Tl2Cr3S6 in C2/m was studied in HSE06, where its computed energy band gap equals 0.0 eV. Within PBEsol, Y3PdIn2 in P-3m1 is found to have a computed energy band gap of 0.0 eV. intermetallic AuAg4 in I4/m (at 2.5 GPa) was studied in PBEsol, where its computed energy band gap equals 0.0 eV. K2AgSbO4 in I-4 (-2% biaxial strain in the (001) plane) was studied in LDA, where its computed energy band gap equals 0.5 eV.